Simulation summary

According to DFT-r2SCAN, hexagonal Al3Hf3Ti2 (space group P6_3/mcm) has a rigidity modulus of 75 GPa and an E of 186 GPa.
According to DFT-r2SCAN, rhombohedral ordered Ba0.25Ca0.75Al2 (space group R3m) has a rigidity modulus of 37.7 GPa, an E of 92.0 GPa, a Poisson's coefficient ν of 0.22, a ρ of 2.93 g/cc, a bulk modulus (K) of 54.4 GPa and a universal elastic anisotropy (AU) of 0.02.
According to DFT-r2SCAN, orthorhombic AlTi2 (space group Cmcm) has a rigidity modulus of 68.6 GPa, an E of 170 GPa, a Poisson's coefficient ν of 0.24, a ρ of 4.08 g/cc, a bulk modulus (K) of 109 GPa and a universal elastic anisotropy (AU) of 0.22.
According to DFT-r2SCAN, orthorhombic AgEu2Si3 (space group Fddd) has a rigidity modulus of 49.3 GPa, an E of 119 GPa, a Poisson's coefficient ν of 0.20, a ρ of 6.17 g/cc, a bulk modulus (K) of 62.9 GPa and a universal elastic anisotropy (AU) of 0.43.
At the DFT-r2SCAN level, monoclinic Nd2O12S3 (space group C2/c) shows a rigidity modulus of 32.6 GPa, an E of 83.3 GPa, a Poisson's coefficient ν of 0.28, a ρ of 4.00 g/cc, a bulk modulus (K) of 61.0 GPa and a universal elastic anisotropy (AU) of 0.93. Experimentally, it has a density of 4.07 g/cm³ (monoclinic, single crystal, X-ray density, X-ray diffraction).
At the DFT-r2SCAN level, orthorhombic Ga2InN3 (space group Cmc2_1) shows a rigidity modulus of 90.5 GPa, an E of 232 GPa, a Poisson's coefficient ν of 0.28, a ρ of 6.50 g/cc, a bulk modulus (K) of 176 GPa and a universal elastic anisotropy (AU) of 0.09.
At the DFT-r2SCAN level, Hf5In2Al (space group I4/mmm) shows a rigidity modulus of 51.4 GPa, an E of 133 GPa, a Poisson's coefficient ν of 0.29, a ρ of 11.4 g/cc, a bulk modulus (K) of 108 GPa and a universal elastic anisotropy (AU) of 2.3.
At the DFT-r2SCAN level, orthorhombic Au5Ca6Ge (space group Cmmm) shows a rigidity modulus of 25.5 GPa, an E of 66.3 GPa, a Poisson's coefficient ν of 0.30, a ρ of 7.63 g/cc, a bulk modulus (K) of 54.9 GPa and a universal elastic anisotropy (AU) of 0.01.
According to DFT-r2SCAN, triclinic BrGdMoO4 (space group P-1) has a rigidity modulus of 20.9 GPa, an E of 55.7 GPa, a Poisson's coefficient ν of 0.33, a ρ of 5.21 g/cc, a bulk modulus (K) of 53.0 GPa and a universal elastic anisotropy (AU) of 4.2.
According to DFT-r2SCAN, monoclinic N12Si8Ti (space group Pm) has a rigidity modulus of 107 GPa and an E of 279 GPa.
According to DFT-r2SCAN, rhombohedral CuFO2Sr2 (space group R-3m) has a rigidity modulus of 16.8 GPa, an E of 46.0 GPa, a Poisson's coefficient ν of 0.37, a ρ of 4.39 g/cc, a bulk modulus (K) of 57.2 GPa and a universal elastic anisotropy (AU) of 0.26.
According to DFT-r2SCAN, C15 Mg2Nd has a rigidity modulus of 21.0 GPa, an E of 53.7 GPa, a Poisson's coefficient ν of 0.28, a ρ of 3.92 g/cc, a bulk modulus (K) of 40.5 GPa and a universal elastic anisotropy (AU) of 0.58.